DFT results

tetragonal CuSrGe3 (space group I4mm)
functional: r²SCAN
heat of formation: -0.34 eV per atom

CeMg2Si2-type Pd2BaAs2
functional: r²SCAN
plasma energy ħω_p: 4.19 eV
root-mean-square Fermi velocity: 7.73 ×10⁵ m/s
electrical resistivity times electron MFP: 22.8 ×10⁻¹⁶ Ω m²
minimum plasma frequency: 3.04 eV
largest intraband plasma frequency: 4.66 eV
resistivity–mean free path product along the best axis: 18.8 ×10⁻¹⁶ Ω m²

hexagonal Na2Zn2GeSn (space group P-6m2)
functional: GGA-PBEsol
remark: doubtful
electronic density of states near the Fermi level (within about 0.2 eV): 0.357 states/eV per atom

orthorhombic PdYbGe2 (space group Immm)
functional: r²SCAN
distance between nearest germanium atoms: 2.42 Å
nearest-neighbour bond length d(Pd–Ge): 2.47 Å
nearest-neighbour bond length d(Yb–Ge): 2.99 Å
nearest-neighbour bond length d(Yb–Pd): 3.22 Å

monoclinic silicon (Si) (space group Cm)
functional: r²SCAN
electron effective mass along [010]: 0.35 mₑ
electron effective mass at 15° from the c axis: 0.54 mₑ
electron effective mass at 15° from the normal to the bc plane: 1.3 mₑ
measured: Si (phase not stated): electron mass = 0.19 m_e (lowest value of the anisotropic mass)

scheelite-type BaMoO4 (space group I41/a)
functional: r²SCAN
electric field gradient Vzz at Ba: -5.86 ×10²¹ V/m²
(Vxx − Vyy)/Vzz at the Ba site: 0.00
Ba quadrupolar coupling magnitude: 33.5 MHz
highest zero-field quadrupole resonance frequency of the Ba nuclei: 16.7 MHz
electric field gradient Vzz at Mo: 3.71 ×10²¹ V/m²
(Vxx − Vyy)/Vzz at the Mo site: 0.00

monoclinic SO4 (space group C2/c)
functional: MVS
computed electronic band gap: 0.00 eV

amorphous O-Sc (40 at.% Sc, balance O), interstitial F atom, site-to-site average
functional: HSE
remark: this method failed its lab check; a learned potential made the glass
(0/-) acceptor level above the valence band: 0.96 eV
(0/-) acceptor level below the conduction band: 4.53 eV

orthorhombic CeBr2Cl (space group Cmcm)
functional: r2SCAN+rVV10
heat of formation: -2.36 eV per atom

Mo0.5W0.5S2 on ZrSe2
functional: r2SCAN+rVV10
binding energy Eb: 15.60 meV Å⁻²
interlayer spacing: 3.402 Å
interface dipole Δ: -0.035 eV

tetragonal AlFe2Si (space group P4/mmm), (110) face, 3.9 Å thick film
functional: HSE
computed electronic band gap: 0.00 eV

Pmc21 ScAlN2(110) [wurtzite (10-10)] on Fm-3m PbSe(110), fit 2
functional: r2SCAN+rVV10 with HSE06 band edges
valence band discontinuity ΔEv (positive if higher in ScAlN2): -1.74 eV
conduction band discontinuity ΔEc (positive if higher in ScAlN2): 2.16 eV

rhombohedral HfMgN2 (space group R-3m), (10-10) face, 3.7 Å thick film
functional: r²SCAN
remark: doubtful: it includes the strain energy of another functional's geometry
surface energy γ: 2.24 J/m²

monoclinic MnCoS4 (space group P21/c)
functional: r²SCAN
average spin moment ms per Co site including the moments it induces: 2.39 μ_B
average spin moment ms per Mn site including the moments it induces: 4.55 μ_B

In0.9375Ga0.0625P/AlAs on In0.9375Ga0.0625P(001)
functional: HSE06 + SOC
conduction band discontinuity ΔEc (positive if higher in AlAs): 0.323 eV
valence band discontinuity ΔEv (positive if higher in In0.9375Ga0.0625P): -0.052 eV
computed bandgap of In0.9375Ga0.0625P: 1.412 eV
computed bandgap of AlAs: 1.683 eV

orthorhombic Ni4Y3Si4 (space group Immm)
functional: MACE-MPA-0 (machine-learned potential)
bulk modulus K: 121 GPa

hexagonal InAg (space group P-6m2)
functional: r²SCAN
ħω_p (intraband, unscreened): 7.69 eV
lowest bare plasma energy over all polarisations: 7.45 eV
lowest plasmon energy: 10.73 eV
−ε1/ε2 at 633 nm: 1.3
solar absorptance of an opaque sample: 19 %
light transmittance τv of a 10 nm layer: 19 %

CaPdP2O7 (space group Imma), at 600 K
functional: r²SCAN
lattice contribution to the thermal conductivity along a within one grain of size 100 nm: 1.9 W/(m·K)
b-axis κph within one 100 nm crystallite: 1.7 W/(m·K)
intragranular κ_lat along the c axis (grain size 100 nm): 1.9 W/(m·K)

tetragonal MnNaK2F6 (space group I4/mmm)
functional: r2SCAN+U and HSE06
remark: has imaginary modes
clamped-ion dielectric permittivity ε(∞): 2.06
index of refraction: 1.44
double refraction: 0.033
below-bandgap Fresnel reflectance: 0.032
αel: 8.87 Å³ per formula unit
max. polar LO freq.: 644 cm-1

monoclinic V3Th2KO12 (space group C2/c)
functional: r²SCAN
3d-projected electron count per V site in the occupied bands: 2.9
occupied V 3d band center relative to the valence band maximum: -3.00 eV
2p-projected electron count per O site in the occupied bands: 4.7
occupied O 2p band center relative to the valence band maximum: -1.97 eV

R-3m PtCoO2(0001) on R-3m Ba3V2O8(0001)
functional: r2SCAN+rVV10
shortest nearest-neighbour distance across the interface: 2.16 Å
interface dipole Δ: 4.57 eV

monoclinic MgTeO4 (space group P2/c), at a temperature of 300 K
functional: r²SCAN
frequency at 50% cumulative lattice thermal conductivity: 83 cm-1
frequency at 90% cumulative lattice thermal conductivity: 274 cm-1

rhombohedral Mo5W2 (space group R-3m)
functional: r²SCAN
D(EF): 0.50 per eV per atom

hexagonal bismuth telluride chloride (BiTeCl) (space group P63mc)
functional: r2SCAN+rVV10
electron effective mass mn* (density of states): 0.28 mₑ
effective conduction band density of states (300 K): 3.6e+18 cm⁻³
energy distance from the lowest conduction band to the next: 0.20 eV
valence-band hole effective mass: 0.90 mₑ
hole DOS effective mass: 1.7 mₑ
valence-band effective DOS at 300 K: 5.5e+19 cm⁻³

orthorhombic NiGdKO3 (space group Cmcm)
functional: r2SCAN+U
Gd quadrupolar coupling magnitude: 648 MHz
highest zero-field quadrupole resonance frequency of the Gd nuclei: 343 MHz
electric field gradient Vzz at Ni: -14.3 ×10²¹ V/m²
(Vxx − Vyy)/Vzz at the Ni site: 0.33
Ni quadrupolar coupling magnitude: 56.2 MHz
highest zero-field quadrupole resonance frequency of the Ni nuclei: 28.6 MHz

orthorhombic RhCeGe (space group Pnma)
functional: r²SCAN
CIELAB lightness L*: 75
CIELAB a* (+ red, − green): 0.00
b*: 2
CIE 1976 a,b chroma: 2

monoclinic Ni4Ti2HfAs4 (space group Pm)
functional: r2SCAN + SOC
remark: The undoped crystal's own electrons and holes change the coefficient by 10 μV/K or more up to 10²⁰ per cm³ at 300 K, up to 10²¹ at 600 K and up to 10²¹ at 900 K, and the second set's often at heavier doping and lower temperature too. Those values, of which some even have their sign reversed, hang on the overlap, and on giving electrons and holes the same relaxation time. r2SCAN can close a real gap. HSE06 gives these bands no gap
zero-doping Seebeck coefficient at 300 K in the third most conductive principal direction: -37 uV/K
zero-doping Seebeck coefficient at 600 K in the third most conductive principal direction: -47 uV/K
zero-doping Seebeck coefficient at 900 K in the third most conductive principal direction: -50 uV/K

monoclinic PuBaCl4 (space group C2/c)
functional: r2SCAN+U
total magnetic moment per atom: 1.00 μB/atom

triclinic MgMnVP2O8F2 (space group P-1)
functional: r²SCAN
heat of formation: -2.67 eV per atom

alumotantite (aluminium tantalate), substitutional Ga on the Al site
functional: r2SCAN, against HSE06's band edges
donor ionization energy: 4.28 eV
ionisation energy of the defect's deepest level with respect to the closer band edge: 0.68 eV

triclinic Mo2RuTe4 (space group P-1)
functional: r2SCAN+rVV10
C44: 13.7 GPa
C55: 16.1 GPa
C66: 18.2 GPa
C14: 1.7 GPa
C15: 1.1 GPa
C16: -0.2 GPa

MoxW1−xSe2 (x = 0.75)/WSe2 van der Waals heterostructure
functional: HSE06 with r2SCAN's spin-orbit shift
computed bandgap of WSe2: 1.72 eV
computed bandgap of Mo0.75W0.25Se2: 1.78 eV